First-principles data

We ran r²SCAN on WTa2 [I4/mmm] (remark: metallic, and in good metals electrons carry most of the heat) and found that its Pugh's ratio B/G is 3.75, its longitudinal speed of sound is 4.25 km/s, its transverse acoustic velocity is 1.89 km/s, its average speed of sound is 2.13 km/s, its θD is 245 K and its minimal lattice thermal conductivity (k_min) is 0.67 W/(m·K).
When Cs2KUF8 [I-4m2] is calculated with r2SCAN+U, the E_hull is 23 meV per atom and the theoretical density is 4.67 g/cm^3.
When Ga12ZnY3 [P4/mmm] is calculated with r²SCAN, the absorptive part of the interband relative permittivity at 0.5 eV is 87, the absorptive part of the interband relative permittivity at 0.75 eV is 75, the absorptive part of the interband relative permittivity at 1 eV is 84, the absorptive part of the interband relative permittivity at 1.25 eV is 72, the absorptive part of the interband relative permittivity at 1.5 eV is 53 and the absorptive part of the interband relative permittivity at 2 eV is 34.
We ran HSE on Bi2LaO4Se [P4/mmm] and found that its calculated Eg (one spin channel) is 2.04 eV.
We ran r²SCAN on NiSrSi [Pnma] and found that its ε1 at 633 nm is -1.1 and its absorptive part ε2 of the complex permittivity for 633 nm light is 11.
When Ba6MgPbO2 [Fm-3m] (+2% biaxial strain in the (001) plane) is calculated with AM05, the calculated band gap is 0.00 eV.
When CdAg2GeTeSe3 [Cm] is calculated with HSE06 with spin–orbit coupling, the ratio of electrical conductivity to relaxation time along the highest-conductivity axis at 600 K without doping is 0.0075 ×10¹⁸ per Ω m s, the ratio of electrical conductivity to relaxation time along the highest-conductivity axis at 900 K without doping is 0.12 ×10¹⁸ per Ω m s, the second-largest principal value of intrinsic σ/τ at 600 K is 0.0055 ×10¹⁸ per Ω m s, the second-largest principal value of intrinsic σ/τ at 900 K is 0.089 ×10¹⁸ per Ω m s, the smallest principal value of intrinsic σ/τ at 600 K is 0.0048 ×10¹⁸ per Ω m s and the smallest principal value of intrinsic σ/τ at 900 K is 0.079 ×10¹⁸ per Ω m s.
When the (1 1 1) Tl5Sm3 surface [Cmcm] (outermost layer Tl, subsurface Tl and Sm) is calculated with r²SCAN, the WF is 3.86 eV.
We ran r²SCAN on the (1 0 0) η-Cu2Ti4O surface (outermost layer half a layer of Ti2O2, subsurface 2 Cu) and found that its magnetic moment within the atomic spheres of the uppermost Ti atoms is 1.13 μB.
We ran r2SCAN with HSE06 band edges on a Sb antisite on the Co site in CoSbS3 [Pnma] (remark: further charges may be stable) and found that its PL FWHM (300 K, hole capture, initial charge +1) is 0.22 eV.
When MnGeSe4 [P2/m] (magnetic ordering: ferromagnetic) is calculated with HSE, the magnetic moment per atom is 0.46 μB/atom.
When LaMg5Ag2 [Immm] is calculated with r²SCAN, the resistivity temperature coefficient α at room temperature is 0.35 % per K, the volume resistivity at 77 K is 3.3 μΩ·cm, the lowest 8 nm nanowire resistivity among the three axes at room temperature is 24 μΩ·cm, the 300 K current-weighted mean free path of conduction electrons is 8.3 nm, the transport relaxation time τtr (Drude model, 300 K) is 11 fs and the electronic thermal conductivity from the Wiedemann–Franz law at room temperature is 43 W/(m·K).
We ran HSE on AuLaS2 [C2/m] and found that its calculated band gap is 2.29 eV.
When IrCo3 [Cmmm] is calculated with r²SCAN, the Fermi-level density of states is 0.83 per eV per atom.
When BaPt5Si3 [Cmcm] is calculated with r²SCAN, the Fermi-level density of states is 0.35 per eV per atom.
We ran r2SCAN+rVV10 on C28H22Cd3O20P4 [P-1] and found that its mean Bader charge on cadmium atoms is 1.44 e, its mean Bader charge on hydrogen atoms is 0.25 e, its mean Bader charge on carbon atoms is 0.12 e, its mean Bader charge on phosphorus atoms is 3.67 e and its mean Bader charge on oxygen atoms is -1.39 e.